formula & space group & case & functional & remark & result \\
\hline
LaIn2Ga2 & I4/mmm & - & r2SCAN & - & heat of formation -0.47 eV/atom \\
MgB$_{3}$N$_{3}$Se & No. 147 & - & r2SCAN & - & theoretical band gap E$_{g}$ 3.28 eV \\
Ca$_{4}$Hf$_{4}$O$_{11}$ & No. 6 & calculated at 600 K & r2SCAN & - & median mean free path of heat-carrying phonons 16 nm; median heat-carrier speed 3.0 km s⁻¹; median lifetime of the phonons responsible for heat conduction 4.1 ps \\
Sr$_{2}$PtSnO$_{6}$ & No. 14 & - & r2SCAN & - & average net Bader charge per Sr atom 1.63 e; average net Bader charge per Pt atom 1.63 e; average net Bader charge per Sn atom 2.56 e; average net Bader charge per O atom -1.24 e \\
C$_{7}$H$_{4}$F$_{2}$O$_{2}$ & No. 14 & - & r2SCAN+rVV10 & - & carbon 2p occupation number per atom 2.6; C 2p-band center vs. VBM (occupied states) -4.92 eV; hydrogen 1s occupation number per atom 0.6; H 1s-band center vs. VBM (occupied states) -5.90 eV; oxygen 2p occupation number per atom 4.7; O 2p-band center vs. VBM (occupied states) -4.11 eV \\
thorium oxide selenide (ThOSe) & No. 129 & H$_\text{i}$, in the growth limit that most favours this defect & r2SCAN with HSE06 band edges & - & formation energy (charge +1, Fermi level at VBM) 1.08 eV; formation energy (charge 0, Fermi level at VBM) 2.57 eV; formation energy (charge -1, Fermi level at VBM) 3.52 eV \\
TaOsC & P3 & - & r2SCAN & - & B$_{0}$ 336 GPa \\
ordered GaP$_{0.8}$As$_{0.2}$ (100) & No. 119 & 5.8 Å thick layer & r2SCAN & - & conduction band minimum below the vacuum level 4.93 eV \\
DyIr₂Si₂ & I4/mmm & Mössbauer signal from 193Ir nuclei & r2SCAN & - & chemical isomer shift of Ir relative to iridium metal -0.08 mm/s \\
Fe$_{6}$Al$_{2}$B & No. 189 & - & PBEsol+DMFT & - & long-time d-shell moment in the paramagnet (maximum over sites) 1.730 Bohr magnetons; maximum equal-time d-shell moment 2.267 Bohr magnetons \\
CrCoIrAl & No. 216 & - & r2SCAN & - & reflectivity at 450 nm 57 %; reflectivity at 550 nm 50 %; reflectivity at 633 nm 48 %; reflectivity at 650 nm 47 % \\
Sc2MgIn5 & Pbam & - & r2SCAN & metallic, and in good metals electrons carry most of the heat & ratio of bulk to shear moduli (K/G) 1.62; longitudinal sound velocity 4.32 km s⁻¹; S-wave velocity V$_{S}$ 2.51 km s⁻¹; mean acoustic wave velocity 2.79 km s⁻¹; θ$_{D}$ 296 K; lower limit of lattice thermal conductivity 0.66 W/(m·K) \\
Cs$_{3}$RhH$_{6}$ & No. 225 & - & r2SCAN & - & volume per atom 18.9 Å^3/atom \\
zinc orthosilicate-V & No. 74 & biaxial ε$_{∥}$ = -1.2%, (100) plane & r2SCAN & - & longest Si bond length in the first coordination shell 1.692 Å; ε$_{zz}$ (z normal to the (100) plane) 0.999 % \\
Ta(110) on HfC(001) (rock salt structure) & - & - & r2SCAN+rVV10 & - & work of separation W$_{sep}$ 3.43 J m⁻²; adhesion energy W$_{ad}$ (capped at twice the metal's surface energy) 3.43 J m⁻²; Young's contact angle 78 degrees; vertical distance across the interface 1.83 Å \\
BaHf(BO$_{3}$)$_{2}$ & No. 167 & - & r2SCAN + SOC & - & VB spin splitting 0.00 meV; coefficient α of the SOC-induced valence-band spin splitting 0.00 eV Å; energy separation of the spin-split conduction bands 0.00 meV; spin-splitting coefficient α$_{CB}$ 0.00 eV Å \\
Sr$_{6}$InCr(BO$_{3}$)$_{6}$ & No. 148 & - & r2SCAN+U & - & electron effective mass for density of states calculations 9.3 m_0; 300 K effective density of conduction-band states N$_{C}$ 7.1e+20 cm⁻³; energy distance to the next-lowest conduction band with the same spin orientation 0.00 eV; exchange splitting between the conduction band minima of the two spin channels 0.48 eV; m$_{h}$* 17 m_0; density of states effective mass of holes 13 m_0 \\
C3A (Ca$_{3}$Al$_{2}$O$_{6}$) & No. 139 & calculated at 600 K & r2SCAN & - & phonon frequency at which cumulative κ$_{lat}$ reaches 50% of the total 185 cm-1; phonon frequency at which cumulative κ$_{lat}$ reaches 90% of the total 528 cm-1 \\
non-crystalline Al$_{2}$O$_{3}$-Y$_{2}$O$_{3}$-HfO$_{2}$ (molar ratio 36.1:31.9:31.9) & - & - & r2SCAN+rVV10 & a learned potential made the glass; this method failed its lab check; its conductivities tend to be low & Allen–Feldman κ at 600 K 1.06 W/(m·K) \\
Sb$_{2}$PoTe$_{2}$ & No. 166 & - & r2SCAN+rVV10 & - & theoretical density 7.01 g/cc; E$_{hull}$ (compound itself excluded from the hull) 15 meV per atom; cohesive energy (E$_{coh}$) 2.69 eV/atom; N(E$_{F}$) 0.00 per eV per atom \\
NbS$_{4}$ & No. 15 & As$_\text{S}$, 8f (0.25, 0.44, 0.56) & r2SCAN+rVV10 with HSE06 band edges & - & (-/0) charge transition level above the VBM 0.73 eV; (-/0) charge transition level below the CBM 0.87 eV \\
B20 nickel monosilicide & - & calculated at 600 K & r2SCAN & - & median mean free path of heat-carrying phonons 4.3 nm; median heat-carrier speed 2.9 km s⁻¹; median lifetime of the phonons responsible for heat conduction 1.4 ps \\
SrLaF$_{5}$ & No. 123 & - & vdW-DF3-opt2 & - & hole effective mass m$_{h}$* harmonically averaged over directions 2.476 m_0 \\
SrMgIn$_{4}$Pd$_{2}$ & No. 71 & - & optB88-vdW & doubtful: it includes the strain energy of another functional's geometry & heat of formation -0.52 eV/atom \\